DFT results

Formula & Functional & Logarithmic moment ωln of the Eliashberg function [meV] & Coupling-weighted RMS phonon energy [meV] & Product λ⟨ω²⟩ of electron-phonon coupling strength and mean-square phonon energy [meV²] & λ-weighted median phonon energy [meV] & Phonon cutoff energy [meV] \\
\hline
Al (aluminum) & r2SCAN meta-GGA & 27 & 31 & 360 & 30 & 43 \\